Calculated properties

r2SCAN+rVV10 predicts that Cs₃SbO₄ (Pnma) has a unit-cell volume (32 atoms) of 793.3 Å³ and a volume per atom of 24.79 Å³.